Calculated properties

r2SCAN+rVV10 gives C8H10F3N3O4 (space group P1, triclinic) a dNN(H–N) of 1.04 Å, a dNN(C–H) of 1.07 Å, a dNN(C–O) of 1.23 Å, a dNN(C–F) of 1.34 Å and a shortest C–C distance of 1.36 Å.
r²SCAN predicts that Cu2MnAlSe4 (space group I-4, tetragonal) (remark: without LO-TO splitting) has a highest phonon wavenumber at q = 0 (without LO–TO splitting) of 343 1/cm.
r2SCAN with HSE06 band edges gives Sr_Ag in Ag5(PO4)Se (space group P4/nmm, tetragonal) (2c (0.25, 0.25, 0.03)) (remark: further charges may be stable) a charge-state transition level (+/0) referenced to the VBM of 1.33 eV and a charge-state transition level (+/0) under the CBM of 0.02 eV.
GGA-PBEsol predicts that FeCo4 (space group R-3m, rhombohedral) (in the unit cell of IrCo4) has a frequency of the lowest Γ-point optical mode (negative values denote imaginary frequencies) of 64.85 1/cm.
r²SCAN predicts that Ta4ZnGa (space group P4/mcc) (remark: metallic, and in good metals electrons carry most of the heat) has a bulk-to-shear modulus ratio of 1.58, a longitudinal sound velocity of 5.10 km s⁻¹, a transverse sound velocity of 2.99 km s⁻¹, an average sound speed v_avg of 3.31 km s⁻¹, a characteristic Debye temperature Θ of 386 K and a theoretical minimum κL of 0.95 W m⁻¹ K⁻¹.
r²SCAN gives LaY2InN (space group P4/mmm) a ρλ along the worst axis of 25.4 ×10⁻¹⁶ Ω m².
PET-OMAD-S (machine-learned potential) predicts that BeHg4Se5 (space group I-4, tetragonal) ((001)-plane biaxial strain: -1%) has a frequency of the lowest Γ-point optical mode (negative values denote imaginary frequencies) of 25.49 1/cm.
r²SCAN predicts that FeIr2 (space group Cmcm, orthorhombic) has a Fe 3d contribution to N(EF) in states per eV per Fe atom of 0.64 and an Ir 5d contribution to N(EF) in states per eV per Ir atom of 0.79.
r2SCAN+rVV10 with HSE06 band edges predicts that Pm-3m CsBr(110) on Fddd SrN6(011) has a valence band step from the substrate to the film of -0.228 eV and a conduction band step from the substrate to the film of 0.424 eV.
r²SCAN predicts that HfPt4Cu3 (space group I4/mmm, tetragonal) (remark: metallic, and in good metals electrons carry most of the heat) has a bulk-to-shear modulus ratio of 2.98, a longitudinal sound velocity of 4.29 km s⁻¹, a transverse sound velocity of 2.07 km s⁻¹, an average sound speed v_avg of 2.32 km s⁻¹, a characteristic Debye temperature Θ of 284 K and a theoretical minimum κL of 0.79 W m⁻¹ K⁻¹.
r2SCAN shifted to the HSE06 gap predicts that Ca3Al2N4 (space group Pnna, orthorhombic) has a refractive index extrapolated to infinite wavelength of 2.17, a high-frequency dielectric constant ε∞ of 4.72, a refractive index n (λ = 589 nm) of 2.25, a long-wavelength refractive-index anisotropy of 0.031, a double refraction for 589 nm light of 0.039 and an Abbe number (νd) of 20.
r²SCAN gives CaYRh2Ga (space group Imm2) an ε2^inter(3 eV) of 14 and an ε2^inter(5 eV) of 4.6.